Simulation summary

When Ti₆Zn₂C in Fm3̄m is calculated with r²SCAN, the heat of formation is -0.32 eV/atom.
We ran r²SCAN on Ba2Cu2O5 in Pna21 (at 600 K) and found that its a-axis lattice thermal conductivity is 1.4 W/m-K, its lattice contribution to the b-axis thermal conductivity is 1.4 W/m-K and its c-axis phonon thermal conductivity k_ph is 1.4 W/m-K.
When V₄C₃ in R3̄m is calculated with vdW-DF2 (remark: doubtful: it includes the strain energy of another functional's geometry), the energy difference ΔE with respect to the Cmmm phase is -3.80 meV per atom.
When a-W₀.₅₆Cu₀.₃₉P₀.₀₅ is calculated with r²SCAN (remark: a learned potential made the glass; some cells are partly ordered; this method failed its lab check), the κ_e + κ_L at 100 K is 2.03 W/m-K, the κ_e + κ_L at 150 K is 2.87 W/m-K, the κ_e + κ_L at 200 K is 3.67 W/m-K, the κ_e + κ_L at 250 K is 4.46 W/m-K, the κ_e + κ_L at 400 K is 6.81 W/m-K and the κ_e + κ_L at 500 K is 8.37 W/m-K.
We ran r2SCANh on LaBiTc₂O₁₀ in P1 and found that its computed energy gap is 3.27 eV.
When InGaF₆ in R3̄ is calculated with r²SCAN, the modulus of rigidity (G) is 33.5 GPa, the modulus of elasticity in tension is 73.2 GPa, the Poisson's coefficient ν is 0.09, the density is 4.78 g/cm3, the bulk modulus B is 24.7 GPa and the universal elastic anisotropy index is 3.9.
When Sr₆TaO₈ in Fm3̄m ((001) in-plane biaxial strain of -3%, no out-of-plane cell relaxation) is calculated with r²SCAN, the average DOS within approximately ±0.4 eV of the Fermi level is 0.317 states/eV per atom, the strain energy per atom is 21.51 meV per atom and the avg. in-plane stress (+ = tension) is -6.493 GPa.
We ran r2SCANh on Ca2AlBiO6 in I4/m (on the lattice of Sr2AlBiO6) and found that its computed smallest valence-to-conduction band gap at the same k-point is 2.314 eV.
We ran PBEsol on Hg₄S₃Te in Pm (remark: without LO-TO splitting) and found that its maximum zone-center phonon frequency (no LO-TO splitting) is 271 cm^-1.
When crystalline Os on an a-ZrO₂ substrate, with 4.5 O/nm² at the interface is calculated with r2SCAN with HSE06 band edges (remark: a learned potential made the glass; doubtful), the Schottky barrier Φ_p is 2.916 eV.
When CaPt₃P in P4mm is calculated with r²SCAN, the resistivity–mean free path product along the worst axis is 16.2 ×10⁻¹⁶ Ω m².
When Rh₂PtIn in I4/mmm is calculated with r²SCAN, the minimum Rh–In interatomic distance is 2.77 Å and the minimum Rh–Pt interatomic distance is 2.77 Å.